| formula | symmetry | functional | result |
|---|---|---|---|
| CuTiF6 | #15 | DFT-r2SCAN | formation energy per atom -2.96 eV/atom |
| SrNi6Ga12 | #166 | DFT-r2SCAN | per-atom electron population of the occupied Ni(3d) states 8.9; occupied Ni 3d band center relative to the Fermi level -2.37 eV; per-atom electron population of the occupied Ga(4s) states 1.1; occupied Ga 4s band center relative to the Fermi level -6.78 eV; per-atom electron population of the occupied Ga(4p) states 2.2; occupied Ga 4p band center relative to the Fermi level -4.06 eV |
| tetragonal MgSiAs2(001)/tetragonal AlInAs2(001) [zincblende (100)], coincidence cell 2 | - | r2SCAN+rVV10 | smallest atom-to-atom distance between the two slabs 2.37 angstrom |
| Sc2NiPd | P4/mmm | rMS-RPBEl | average volume per atom 17.1 Å³/atom |